Simulation summary

Task: estimate the r2SCAN result for Re3 Ru2 Ta9 W1 (space group I4mm).
Answer: unit cell volume 495.0 Å³, number of atoms in the cell 30 and volume per atom 16.50 Å³

Q: What does PBEsol give for Hf1 O8 Ti2 V1 (space group Cm)?
A: The cell volume V is 296.1 Å³ and the number of formula units Z is 2.

Task: estimate the r2SCAN result for Hf7 Sc1 (space group Immm).
Answer: unit cell volume 362.9 Å³ and number of formula units Z 2

Q: What does r2SCAN+rVV10 give for La6SnP2Se3 (space group C2/m)?
A: The unit cell volume (24 atoms) is 702.2 Å³ and the volume per atom is 29.26 Å³.

Task: estimate the GFN1-xTB (tight binding) result for InAl2BP4 (space group Amm2).
Answer: unit-cell volume (16 atoms) 322.8 Å³ and volume per atom 20.17 Å³

Task: estimate the PBEsol result for PtCuO2 (space group R-3m).
Answer: unit cell volume (hexagonal axes) 130.7 Å³, number of atoms in the cell 12 and volume per atom 10.90 Å³

Task: estimate the PBEsol result for Ga2 N5 Sc1 Y2 (space group Imm2).
Answer: unit cell volume (Z = 2) 287.6 Å³

Q: What does r2SCAN give for molybdenum mononitride (space group Pm3̄m)?
A: The volume of the unit cell is 68.64 Å³ and the number of atoms in the cell is 6.